Simulation summary

At the r2SCAN level, Sr<sub>2</sub>PdO<sub>3</sub> [Immm] shows a unit-cell volume of 180.8 Å³, a number of atoms in the cell of 12 and a volume per atom of 15.07 Å³.

According to PBE, hafnium titanate [P2<sub>1</sub>/c] has a unit cell volume of 140.0 Å³ and a number of atoms in the cell of 12.

According to PBE, ZnZr2NiIn [Cmmm] has a conventional cell volume (Z = 4) of 368.9 Å³ and a volume per atom of 18.45 Å³.

At the r2SCAN level, Rh<sub>7</sub>Au<sub>5</sub>Be<sub>10</sub> [Amm2] shows a cell volume V (44 atoms) of 516.6 Å³.

According to SevenNet-0 (machine-learned potential), K<sub>3</sub>F<sub>2</sub>Br [Immm] has a cell volume (12 atoms) of 318.5 Å³.

At the r²SCAN+U level, perovskite GdVO<sub>3</sub> shows a unit-cell volume of 230.6 Å³, a number of atoms in the cell of 20 and a volume per atom of 11.53 Å³.

At the PET-OMat-S+D3(BJ) (machine-learned potential) level, GaAl3BP5 [R3m] shows a cell volume V (hexagonal axes, 30 atoms) of 554.1 Å³.

At the HSE06 level, cesium nitrate [Pmmn] shows a volume of the conventional unit cell of 184.7 Å³ and a number of atoms in the cell of 10.

At the PET-MAD-S 1.6 (machine-learned potential) level, RuSb<sub>4</sub> [P2<sub>1</sub>/c] shows a conventional cell volume (10 atoms) of 252.6 Å³.

At the HSE06 level, Ag<sub>2</sub>LiAsTe<sub>2</sub>Se<sub>2</sub> [C2] shows a cell volume of 451.2 Å³, a number of formula units Z of 2 and a volume per atom of 28.20 Å³.

According to r²SCAN+rVV10, CrSn3P4 [P-3] has a conventional cell volume of 1472 Å³, a number of formula units Z of 8 and a volume per atom of 23.00 Å³.

At the LAK level, Os [P63/mmc] shows a unit-cell volume of 28.55 Å³ and a number of atoms in the cell of 2.

At the r2SCAN level, GdCo<sub>2</sub>B<sub>2</sub> [I4/mmm] shows a cell volume V of 120.0 Å³ and a number of formula units Z of 2.

According to r2SCAN, Ta<sub>2</sub>CrCo<sub>3</sub> [R-3m] has a conventional cell volume (hexagonal axes, 18 atoms) of 236.2 Å³ and a volume per atom of 13.12 Å³.

According to r2SCAN, Al<sub>2</sub>Si<sub>2</sub>O<sub>7</sub> [C2/m] has a volume of the unit cell of 215.2 Å³ and a number of formula units Z of 2.

At the rev-vdW-DF2 level, Ge<sub>2</sub>ScGaTe<sub>5</sub> [P3m1] shows a conventional cell volume of 251.7 Å³ and a number of formula units Z of 1.

At the PET-MAD-S 1.6+D3(BJ) (machine-learned potential) level, SbP5 [Cm] shows a cell volume (12 atoms) of 256.4 Å³.

According to PBEsol, CoAgAl<sub>2</sub> [P4mm] has a unit cell volume (Z = 1) of 56.23 Å³.

At the r2SCAN level, Sr2Pt4Ge3P [P-4m2] shows a unit-cell volume of 194.1 Å³ and a number of formula units Z of 1.

According to PET-OMat-S (machine-learned potential), Ga<sub>4</sub>P<sub>3</sub>Bi [I-42m] has a unit-cell volume of 376.1 Å³ and a number of formula units Z of 2.

At the HSE06 level, Ta<sub>3</sub>Mo<sub>4</sub> [I4/mmm] shows a unit cell volume (Z = 2) of 228.9 Å³.

At the PBEsol level, W3Cr2 [P4/mmm] shows a volume of the conventional unit cell (Z = 2) of 139.3 Å³.

According to PBE, AlTiY2O6 [Fm-3m] has a conventional cell volume (Z = 4) of 440.5 Å³ and a volume per atom of 11.01 Å³.

According to r2SCAN, Sr<sub>4</sub>SnGeO<sub>8</sub> [C2/m] has a cell volume V of 387.5 Å³ and a number of formula units Z of 2.